[SevenNet-l3i5 (machine-learned potential)] Sn₄In₂NiPd (P3̄m1, trigonal): unit cell volume (Z = 1) = 192.1 Å³
[HSE06] Sc₆SbAs₂Se₃ (C2/m, monoclinic): unit cell volume (24 atoms) = 504.9 Å³
[r2SCAN] Pd₄SbAs (Cmc2₁, orthorhombic): unit cell volume (24 atoms) = 397.7 Å³, volume per atom = 16.57 Å³
[PBEsol] Be₄CdS₃Se₂ (R3m, rhombohedral): unit cell volume (hexagonal axes) = 515.3 Å³, number of atoms in the cell = 30, volume per atom = 17.18 Å³